First-principles data

When monoclinic AgCuFeF6 (space group C2/c, No. 15) is calculated with r²SCAN+U, the distance to the next valence band of its spin is 0.00 eV.